DFT results

| Compound | Symmetry | System | lab value | Functional | Remark | Result |
|---|---|---|---|---|---|---|
| Co2NiAg | I4/mmm | - | - | r2SCAN meta-GGA | - | min. optical phonon freq. at Γ (imag. as negative) 103.3 1/cm |
| tetragonal Y2Sc2Sn2N | I4/mmm | - | - | PET-OMat-S (machine-learned potential) | - | min. optical phonon freq. at Γ (imag. as negative) 83.47 1/cm |
| V2Zn5Pt | C222 | - | - | HSE06 hybrid DFT | - | min. optical phonon freq. at Γ (imag. as negative) 11.53 1/cm |
| 9R-ZnS | R3m | - | ZnS (cubic, F-43m): electronic permittivity 5.13; ZnS (phase not stated): refractive index 2.356 (Ag-activated); ZnS (wurtzite, P63mc): size of the birefringence 0.02 | r2SCAN meta-GGA | - | min. optical phonon freq. at Γ (imag. as negative) 65.98 1/cm; mean high-frequency relative permittivity 5.400; direction-averaged n(0) 2.324; signed birefringence (nε − nω) 0.015 |
| orthorhombic CsAuZnSe2 | Cmme | shear strain of +1.12% between the [001] and [100] directions | - | DFT (PBEsol) | - | min. optical phonon freq. at Γ (imag. as negative) 38.32 1/cm; mean high-frequency relative permittivity 6.288; direction-averaged n(0) 2.508 |
| monoclinic CaMgLuWO6 | Cm | in the unit cell of CaMgScWO6 | - | DFT (PBEsol) | - | min. optical phonon freq. at Γ (imag. as negative) 113.2 1/cm |
| monoclinic AgSbS | C2/m | - | - | DFT-LDA | doubtful: it relaxed to a cell whose proportions differ from the given one's by over 8% | min. optical phonon freq. at Γ (imag. as negative) 26.55 1/cm |
| YScO4 | Cm | +1% biaxial strain in the (010) plane | - | r2SCAN meta-GGA | - | min. optical phonon freq. at Γ (imag. as negative) 163.9 1/cm; mean high-frequency relative permittivity 4.187; direction-averaged n(0) 2.046 |